Within r2SCAN+rVV10, GeSb₂O₇ (P4₂/m) is found to have a conventional cell volume of 459.2 Å³ and a number of atoms in the cell of 40.
Ag2Ga2SeSTe2 (C2) was studied in LDA, where its unit-cell volume equals 402.8 Å³, its number of formula units Z equals 2 and its volume per atom equals 25.18 Å³.